formula & symmetry & case & functional & remark & result \\
\hline
YZn3Ni2 & Cmmm & - & HSE & - & volume 15 Å³ per atom \\
BaSrPd2In2 & P-3m1 & - & r²SCAN & - & bulk modulus 44 GPa \\
BaB2Se4 & Cc, #9 & Se-site Br (BrSe), 4a position with (x, y, z) = (0.1, 0.22, 0.53) & r2SCAN+rVV10 with HSE06 band edges & - & transition level above valence band (+1/0) 2.17 eV; transition level below conduction band (+1/0) 0.76 eV; transition level above valence band (0/-1) 2.75 eV; transition level below conduction band (0/-1) 0.17 eV \\
Dy2OS2 & Pnma, #62 & Dy self-interstitial (Dy(i)) & r2SCAN with HSE06 band edges & 4f levels left out & transition level above valence band (+3/+2) 2.12 eV; transition level below conduction band (+3/+2) 1.01 eV; transition level above valence band (+2/+1) 2.69 eV; transition level below conduction band (+2/+1) 0.44 eV; transition level above valence band (+1/0) 3.00 eV; transition level below conduction band (+1/0) 0.13 eV \\